Sr₄BiPO (I4mm) by r2SCAN+rVV10 => C_V at 50 K 73.5 J/(mol K), C_V at 100 K 122.5 J/(mol K), C_V at 200 K 155.4 J/(mol K), C_V at 298 K 165.2 J/(mol K), C_V at 600 K 172.2 J/(mol K), C_V at 1000 K 173.6 J/(mol K)
Ca4TaN4 (P-1) by DFT-r2SCAN => C_V at 50 K 27.9 J/(mol K), C_V at 100 K 83.7 J/(mol K), C_V at 200 K 152.1 J/(mol K), C_V at 298 K 182.7 J/(mol K), C_V at 600 K 211.5 J/(mol K), C_V at 1000 K 219.6 J/(mol K)
TaIr₇ (Fm-3m) by DFT-r2SCAN => C_V at 50 K 62.4 J/(mol K), C_V at 100 K 142.4 J/(mol K), C_V at 200 K 182.4 J/(mol K), C_V at 298 K 192.0 J/(mol K), C_V at 600 K 197.6 J/(mol K), C_V at 1000 K 199.2 J/(mol K)
K₃Ta(O₂)₄ (I-42m) by DFT-r2SCAN => C_V at 50 K 67 J/(mol K), C_V at 100 K 132 J/(mol K), C_V at 200 K 202 J/(mol K), C_V at 298 K 238 J/(mol K), C_V at 600 K 278 J/(mol K), C_V at 1000 K 292 J/(mol K)
BaSrAg2S2F2 (P4mm) by DFT-r2SCAN => C_V at 50 K 72.0 J/(mol K), C_V at 100 K 132.8 J/(mol K), C_V at 200 K 176.0 J/(mol K), C_V at 298 K 188.0 J/(mol K), C_V at 600 K 196.8 J/(mol K), C_V at 1000 K 198.4 J/(mol K)
CaGeIrO₆ (P-31c) by DFT-r2SCAN => C_V at 50 K 21.6 J/(mol K), C_V at 100 K 61.2 J/(mol K), C_V at 200 K 126.0 J/(mol K), C_V at 298 K 164.7 J/(mol K), C_V at 600 K 206.1 J/(mol K), C_V at 1000 K 216.9 J/(mol K)
CuAuAl₂O₄ (P-6m2) by DFT-r2SCAN => C_V at 50 K 22.4 J/(mol K), C_V at 100 K 52.0 J/(mol K), C_V at 200 K 108.0 J/(mol K), C_V at 298 K 143.2 J/(mol K), C_V at 600 K 181.6 J/(mol K), C_V at 1000 K 192.8 J/(mol K)
Cu₂CrSe₄ (I-42m) by r2SCAN+rVV10 => C_V at 50 K 53.9 J/(mol K), C_V at 100 K 105.7 J/(mol K), C_V at 200 K 148.4 J/(mol K), C_V at 298 K 161.7 J/(mol K), C_V at 600 K 170.8 J/(mol K), C_V at 1000 K 173.6 J/(mol K)
Co₂Pd₂O₇ (Fd-3m) by r2SCAN+U => C_V at 50 K 23 J/(mol K), C_V at 100 K 77 J/(mol K), C_V at 200 K 161 J/(mol K), C_V at 298 K 206 J/(mol K), C_V at 600 K 253 J/(mol K), C_V at 1000 K 266 J/(mol K)
LiNiPO₄ (Cmcm) by r2SCAN+U => C_V at 50 K 9.8 J/(mol K), C_V at 100 K 39.9 J/(mol K), C_V at 200 K 88.2 J/(mol K), C_V at 298 K 116.2 J/(mol K), C_V at 600 K 152.6 J/(mol K), C_V at 1000 K 165.9 J/(mol K)
K₂Mn₃S₄ (P2/c) by DFT-r2SCAN => C_V at 50 K 68.4 J/(mol K), C_V at 100 K 135.0 J/(mol K), C_V at 200 K 191.7 J/(mol K), C_V at 298 K 207.9 J/(mol K), C_V at 600 K 220.5 J/(mol K), C_V at 1000 K 223.2 J/(mol K)
CaTi₄O₉ (P4/n) by DFT-r2SCAN => C_V at 50 K 28 J/(mol K), C_V at 100 K 97 J/(mol K), C_V at 200 K 200 J/(mol K), C_V at 298 K 256 J/(mol K), C_V at 600 K 318 J/(mol K), C_V at 1000 K 337 J/(mol K)
Na₂Cu₂ZrS₄ (C2/m) by DFT-r2SCAN => C_V at 50 K 62.1 J/(mol K), C_V at 100 K 135.0 J/(mol K), C_V at 200 K 192.6 J/(mol K), C_V at 298 K 208.8 J/(mol K), C_V at 600 K 220.5 J/(mol K), C_V at 1000 K 223.2 J/(mol K)
Ba5Nb3O3F20 (P63/m) by DFT-r2SCAN => C_V at 50 K 177 J/(mol K), C_V at 100 K 363 J/(mol K), C_V at 200 K 567 J/(mol K), C_V at 298 K 657 J/(mol K), C_V at 600 K 738 J/(mol K), C_V at 1000 K 760 J/(mol K)
YAuGeS₃ (Pnma) by DFT-r2SCAN => C_V at 50 K 52.2 J/(mol K), C_V at 100 K 93.6 J/(mol K), C_V at 200 K 128.4 J/(mol K), C_V at 298 K 139.2 J/(mol K), C_V at 600 K 147.0 J/(mol K), C_V at 1000 K 148.8 J/(mol K)
ZnNi₂O₄ (I4₁/a) by r2SCAN+U => C_V at 50 K 11.2 J/(mol K), C_V at 100 K 42.7 J/(mol K), C_V at 200 K 98.0 J/(mol K), C_V at 298 K 129.5 J/(mol K), C_V at 600 K 161.0 J/(mol K), C_V at 1000 K 169.4 J/(mol K)
AsPO4 (Pnma) by r2SCAN+rVV10 => C_V at 50 K 16.8 J/(mol K), C_V at 100 K 41.4 J/(mol K), C_V at 200 K 75.6 J/(mol K), C_V at 298 K 97.8 J/(mol K), C_V at 600 K 129.6 J/(mol K), C_V at 1000 K 141.0 J/(mol K)
CaY₃Mn₄O₁₂ (Pm) by r2SCAN+U => C_V at 50 K 40 J/(mol K), C_V at 100 K 146 J/(mol K), C_V at 200 K 316 J/(mol K), C_V at 298 K 398 J/(mol K), C_V at 600 K 470 J/(mol K), C_V at 1000 K 488 J/(mol K)
Ba₃CrN₃ (P6₃/m) by DFT-r2SCAN => C_V at 50 K 53.2 J/(mol K), C_V at 100 K 95.2 J/(mol K), C_V at 200 K 130.9 J/(mol K), C_V at 298 K 147.0 J/(mol K), C_V at 600 K 165.2 J/(mol K), C_V at 1000 K 170.8 J/(mol K)
L12 HfAl₃ (Pm-3m) by DFT-r2SCAN => C_V at 50 K 15.6 J/(mol K), C_V at 100 K 46.0 J/(mol K), C_V at 200 K 78.8 J/(mol K), C_V at 298 K 89.2 J/(mol K), C_V at 600 K 97.2 J/(mol K), C_V at 1000 K 98.8 J/(mol K)
BaNi₂Sn₂O₇ (I4/mmm) by r2SCAN+U => C_V at 50 K 35 J/(mol K), C_V at 100 K 104 J/(mol K), C_V at 200 K 196 J/(mol K), C_V at 298 K 240 J/(mol K), C_V at 600 K 281 J/(mol K), C_V at 1000 K 293 J/(mol K)
CoN₂F₂ (P-3m1) by r2SCAN+rVV10 => C_V at 50 K 30.5 J/(mol K), C_V at 100 K 61.5 J/(mol K), C_V at 200 K 93.0 J/(mol K), C_V at 298 K 104.5 J/(mol K), C_V at 600 K 114.0 J/(mol K), C_V at 1000 K 118.5 J/(mol K)
BaNi₂Si₂ (Cmcm) by DFT-r2SCAN => C_V at 50 K 31.5 J/(mol K), C_V at 100 K 65.5 J/(mol K), C_V at 200 K 99.5 J/(mol K), C_V at 298 K 112.0 J/(mol K), C_V at 600 K 121.0 J/(mol K), C_V at 1000 K 123.5 J/(mol K)
Ge₂SbSe₃ (P2₁/m) by r2SCAN+rVV10 => C_V at 50 K 65.4 J/(mol K), C_V at 100 K 111.0 J/(mol K), C_V at 200 K 137.4 J/(mol K), C_V at 298 K 144.0 J/(mol K), C_V at 600 K 148.2 J/(mol K), C_V at 1000 K 149.4 J/(mol K)
C₈H₇BrO (Cc) by r2SCAN+rVV10 => C_V at 50 K 48 J/(mol K), C_V at 100 K 78 J/(mol K), C_V at 200 K 124 J/(mol K), C_V at 298 K 165 J/(mol K), C_V at 600 K 265 J/(mol K), C_V at 1000 K 332 J/(mol K)
TaBe₃ (R-3m) by DFT-r2SCAN => C_V at 50 K 7.6 J/(mol K), C_V at 100 K 21.6 J/(mol K), C_V at 200 K 50.0 J/(mol K), C_V at 298 K 69.6 J/(mol K), C_V at 600 K 90.4 J/(mol K), C_V at 1000 K 96.4 J/(mol K)
NaAlSe₂ (I4/mcm) by DFT-r2SCAN => C_V at 50 K 37.2 J/(mol K), C_V at 100 K 64.4 J/(mol K), C_V at 200 K 85.6 J/(mol K), C_V at 298 K 92.4 J/(mol K), C_V at 600 K 98.0 J/(mol K), C_V at 1000 K 99.2 J/(mol K)
Ba4LaMn3O12 (R-3m) by r2SCAN+U => C_V at 50 K 106 J/(mol K), C_V at 100 K 214 J/(mol K), C_V at 200 K 346 J/(mol K), C_V at 298 K 412 J/(mol K), C_V at 600 K 472 J/(mol K), C_V at 1000 K 490 J/(mol K)
MgHfRh₂ (Fm-3m) by DFT-r2SCAN => C_V at 50 K 24.0 J/(mol K), C_V at 100 K 59.6 J/(mol K), C_V at 200 K 85.6 J/(mol K), C_V at 298 K 92.8 J/(mol K), C_V at 600 K 98.0 J/(mol K), C_V at 1000 K 99.2 J/(mol K)
ReNCl₄ (I4) by r2SCAN+rVV10 => C_V at 50 K 42.6 J/(mol K), C_V at 100 K 78.0 J/(mol K), C_V at 200 K 114.6 J/(mol K), C_V at 298 K 128.4 J/(mol K), C_V at 600 K 142.2 J/(mol K), C_V at 1000 K 147.0 J/(mol K)
Mg₃FeAl₉Si₅ (P-62m) by DFT-r2SCAN => C_V at 50 K 61 J/(mol K), C_V at 100 K 200 J/(mol K), C_V at 200 K 347 J/(mol K), C_V at 298 K 398 J/(mol K), C_V at 600 K 436 J/(mol K), C_V at 1000 K 445 J/(mol K)
Ba₂Mo₃O₁₀ (C2/m) by r2SCAN+U => C_V at 50 K 63 J/(mol K), C_V at 100 K 138 J/(mol K), C_V at 200 K 237 J/(mol K), C_V at 298 K 290 J/(mol K), C_V at 600 K 346 J/(mol K), C_V at 1000 K 363 J/(mol K)